Computed values

1. BaLaGa4 (space group Immm): r2SCAN R(450 nm) 46 %, R(550 nm) 42 %, R(633 nm) 40 %, R(650 nm) 41 %
2. V4W4Cr (space group I4/mmm): r2SCAN R(450 nm) 57 %, R(550 nm) 57 %, R(633 nm) 58 %, R(650 nm) 59 %
3. WMoRu6 (space group P-6m2): r2SCAN R(450 nm) 65 %, R(550 nm) 63 %, R(633 nm) 62 %, R(650 nm) 62 %
4. Sc2Ni4Zn5 (space group Fmmm): r2SCAN R(450 nm) 54 %, R(550 nm) 51 %, R(633 nm) 51 %, R(650 nm) 51 %
5. SrRh (space group P63/mmc): r2SCAN R(450 nm) 54 %, R(550 nm) 50 %, R(633 nm) 49 %, R(650 nm) 49 %
6. YCuAsO (space group P4/nmm): r2SCAN R(450 nm) 22 %, R(550 nm) 22 %, R(633 nm) 12 %, R(650 nm) 10 %
7. La3Cu3Ga8 (space group Immm): r2SCAN R(450 nm) 60 %, R(550 nm) 61 %, R(633 nm) 61 %, R(650 nm) 61 %
8. Mg8GaSn2 (space group C2/m): r2SCAN R(450 nm) 75 %, R(550 nm) 71 %, R(633 nm) 70 %, R(650 nm) 70 %